Calculated properties

DFT-PBEsol predicts that Ho₃Ru₂Pt (P3̄m1, No. 164) has a cell volume V of 113.3 Å³ and a number of formula units Z of 1.
DFT-r2SCAN predicts that La₂Mo₂C₃ (C2/m, No. 12) has a cell volume V (Z = 2) of 231.7 Å³.
DFT-PBEsol predicts that In₂GaAlSb₄ (R3m, No. 160) has a cell volume V (hexagonal axes, 24 atoms) of 760.6 Å³.
vdW-DF-cx gives L10 MnGa a cell volume V (Z = 1) of 25.84 Å³.
DFT-r2SCAN predicts that La₂BiO₂ (Ibam, No. 72) has a cell volume V of 956.8 Å³, a number of atoms in the cell of 40 and a volume per atom of 23.92 Å³.
DFT-PBEsol gives NbIn (Pm3̄m, No. 221) a cell volume V (2 atoms) of 37.86 Å³ and a volume per atom of 18.93 Å³.
MS0 predicts that B1 zirconium(IV) carbide has a cell volume V (Z = 4) of 104.3 Å³.
DFT-r2SCAN gives CdZnSnSe₄ (I4̄, No. 82) a cell volume V (14 atoms) of 384.6 Å³.
r2SCAN+rVV10 predicts that Ho2AlS (R-3m) has a cell volume V (hexagonal axes) of 274.9 Å³ and a number of atoms in the cell of 12.
PET-MAD-S 1.6 (machine-learned potential) gives NiAs-type magnesium telluride (P6₃/mmc, No. 194) a cell volume V of 105.3 Å³ and a number of formula units Z of 2.
DFT-r2SCAN predicts that Cs₂K₂OAt₂ (I4/mmm, No. 139) has a cell volume V (Z = 2) of 593.8 Å³.
DFT-r2SCAN gives Y₂TiNi₃Ge₄ (P4̄m2, No. 115) a cell volume V (Z = 1) of 166.2 Å³.
SevenNet-0 (machine-learned potential) gives La3AlO6 (P3m1) a cell volume V (Z = 1) of 148.2 Å³ and a volume per atom of 14.82 Å³.
DFT-r2SCAN predicts that MgC₄O₄ (C2/m, No. 12) has a cell volume V of 196.0 Å³ and a number of atoms in the cell of 18.
PET-OMat-S (machine-learned potential) gives BaSrMg₂Ag₂ (Fmm2, No. 42) a cell volume V (24 atoms) of 729.0 Å³.
DFT-PBEsol predicts that BaLa2Nb2O9 (I4/mmm) has a cell volume V (28 atoms) of 390.1 Å³ and a volume per atom of 13.93 Å³.